Simulation summary

Ba₃Ir₂H₁₂ (P3̄m1) / r²SCAN+rVV10 / total magnetic moment: 0.00 μB/formula unit